Y2IrSn2 (C2/m) | r²SCAN | interband part of Im ε(ω) at a photon energy of 3 eV: 14 | interband part of Im ε(ω) at a photon energy of 5 eV: 8.9
Cu4MgSb (F-43m) | r²SCAN | interband part of Im ε(ω) at a photon energy of 0.5 eV: 18 | interband part of Im ε(ω) at a photon energy of 0.75 eV: 17 | interband part of Im ε(ω) at a photon energy of 1 eV: 47 | interband part of Im ε(ω) at a photon energy of 1.25 eV: 82 | interband part of Im ε(ω) at a photon energy of 1.5 eV: 36 | interband part of Im ε(ω) at a photon energy of 2 eV: 21
Pt5ZrP (P4/mmm) | r²SCAN | interband part of Im ε(ω) at a photon energy of 0.5 eV: 24 | interband part of Im ε(ω) at a photon energy of 0.75 eV: 26 | interband part of Im ε(ω) at a photon energy of 1 eV: 29 | interband part of Im ε(ω) at a photon energy of 1.25 eV: 29 | interband part of Im ε(ω) at a photon energy of 1.5 eV: 26 | interband part of Im ε(ω) at a photon energy of 2 eV: 28
W2BaP2 (I4/mmm) | r²SCAN | interband part of Im ε(ω) at a photon energy of 0.5 eV: 20 | interband part of Im ε(ω) at a photon energy of 0.75 eV: 14 | interband part of Im ε(ω) at a photon energy of 1 eV: 9.1 | interband part of Im ε(ω) at a photon energy of 1.25 eV: 9.0 | interband part of Im ε(ω) at a photon energy of 1.5 eV: 11 | interband part of Im ε(ω) at a photon energy of 2 eV: 15